First-principles data

| formula | symmetry | functional | net magnetic moment μ [μB/atom] |
|---|---|---|---|
| AgGaSn<sub>2</sub>Bi<sub>4</sub> | I-42m, no. 121 | r2SCAN+rVV10 | 0.00 |